| Formula | Space group | Theory | Unit cell volume [Å³] | Number of atoms in the cell |
|---|---|---|---|---|
| CrGeO4 | I41md | HSE06 | 222.5 | 24 |